DFT results

monoclinic C<sub>16</sub>H<sub>16</sub>N<sub>2</sub>O<sub>4</sub>S (space group P2<sub>1</sub>) was studied in r2SCAN+rVV10, where its electron mass (along a) equals 3.7 m_e and its electron mass (along b) equals 4.4 m_e.